Simulation summary

NaNCO (R3m); PBE0; volume of the conventional unit cell (hexagonal axes) 173.8 Å³; number of formula units Z 3
Ga2B2AsPSb2 (C2); MS-PBEl; unit cell volume (16 atoms) 316.4 Å³